HfMoN (P4/nmm, tetragonal) by MACE-MPA-0 (machine-learned potential) => cell volume V 79.31 Å³, number of atoms in the cell 6, volume per atom 13.22 Å³
Ni3Sb4 (C2/m, monoclinic) by PET-OMat-S (machine-learned potential) => cell volume V (14 atoms) 264.4 Å³
Hf4CoAg (P4/mmm) by rMS-RPBEl => cell volume V (6 atoms) 113.7 Å³
MgSe2 (C2/c) by r2SCAN-L (remark: doubtful) => cell volume V (Z = 4) 295.3 Å³, volume per atom 24.61 Å³
TaMn3Ge2C2 (P3m1) by PBEsol => cell volume V 92.16 Å³, number of formula units Z 1, volume per atom 11.52 Å³
LaCuS2 (P3m1, trigonal) by BEEF-vdW => cell volume V 93.94 Å³, number of formula units Z 1
HoAl3 (R-3m, rhombohedral) by r²SCAN => cell volume V (hexagonal axes) 1132 Å³, number of atoms in the cell 60, volume per atom 18.87 Å³
Li3BiO4 (I4/mmm, tetragonal) by PBEsol => cell volume V (Z = 2) 159.2 Å³
delafossite CuInO2 (R-3m) by PBE => cell volume V (hexagonal axes) 171.3 Å³, number of formula units Z 3
Nb2CN (R-3m, rhombohedral) by r²SCAN => cell volume V (hexagonal axes) 132.9 Å³, number of formula units Z 3
Sc2Co3RhSn2 (Fmmm, orthorhombic) by PBEsol => cell volume V 478.5 Å³, number of atoms in the cell 32
Lu2Ge2O7 (C2/m) by r²SCAN => cell volume V (Z = 2) 298.5 Å³, volume per atom 13.57 Å³